When Ti$_{5}$In$_{2}$Sb in I4/mmm, no. 139 is calculated with r2SCAN, the plasma frequency is 2.52 eV, the rms Fermi velocity is 2.28 ×10⁵ m/s, the resistivity times mean free path is 19.1 ×10⁻¹⁶ Ω m², the lowest plasma frequency is 1.76 eV, the highest plasma frequency is 2.82 eV and the resistivity times mean free path along best axis is 15.3 ×10⁻¹⁶ Ω m².
When ScAl$_{2}$ in P6$_{3}$/mmc, no. 194 is calculated with r2SCAN, the plasma frequency is 3.99 eV, the rms Fermi velocity is 4.56 ×10⁵ m/s, the resistivity times mean free path is 15.1 ×10⁻¹⁶ Ω m², the lowest plasma frequency is 3.94 eV, the highest plasma frequency is 4.09 eV and the resistivity times mean free path along best axis is 14.8 ×10⁻¹⁶ Ω m².
When Mg5AuGa4 in P4/mmm is calculated with r2SCAN, the plasma frequency is 8.86 eV, the rms Fermi velocity is 13.3 ×10⁵ m/s, the resistivity times mean free path is 8.76 ×10⁻¹⁶ Ω m², the lowest plasma frequency is 8.40 eV, the highest plasma frequency is 9.08 eV and the resistivity times mean free path along best axis is 8.37 ×10⁻¹⁶ Ω m².
When ScRh$_{6}$Ge$_{4}$ in P-6m2, no. 187 is calculated with r2SCAN, the plasma frequency is 2.96 eV, the rms Fermi velocity is 3.80 ×10⁵ m/s, the resistivity times mean free path is 23.4 ×10⁻¹⁶ Ω m², the lowest plasma frequency is 2.69 eV, the highest plasma frequency is 3.44 eV and the resistivity times mean free path along best axis is 18.7 ×10⁻¹⁶ Ω m².
When Pd$_{8}$Al$_{2}$B in C2/m, no. 12 is calculated with r2SCAN, the plasma frequency is 4.55 eV, the rms Fermi velocity is 5.64 ×10⁵ m/s, the resistivity times mean free path is 14.1 ×10⁻¹⁶ Ω m², the lowest plasma frequency is 4.33 eV, the highest plasma frequency is 4.73 eV and the resistivity times mean free path along best axis is 12.9 ×10⁻¹⁶ Ω m².
We ran r2SCAN on Co5RuAl6 in Cmmm and found that its plasma frequency is 3.76 eV, its rms Fermi velocity is 5.60 ×10⁵ m/s, its resistivity times mean free path is 20.9 ×10⁻¹⁶ Ω m², its lowest plasma frequency is 3.31 eV, its highest plasma frequency is 4.15 eV and its resistivity times mean free path along best axis is 17.3 ×10⁻¹⁶ Ω m².
We ran r2SCAN on Pd$_{8}$AuZn$_{2}$ in C2/m, no. 12 and found that its plasma frequency is 4.08 eV, its rms Fermi velocity is 3.69 ×10⁵ m/s, its resistivity times mean free path is 13.5 ×10⁻¹⁶ Ω m², its lowest plasma frequency is 3.79 eV, its highest plasma frequency is 4.38 eV and its resistivity times mean free path along best axis is 12.1 ×10⁻¹⁶ Ω m².
When HfZr$_{3}$Ru$_{4}$ in Pmmm, no. 47 is calculated with r2SCAN, the plasma frequency is 4.63 eV, the rms Fermi velocity is 8.00 ×10⁵ m/s, the resistivity times mean free path is 18.7 ×10⁻¹⁶ Ω m², the lowest plasma frequency is 4.55 eV, the highest plasma frequency is 4.69 eV and the resistivity times mean free path along best axis is 18.3 ×10⁻¹⁶ Ω m².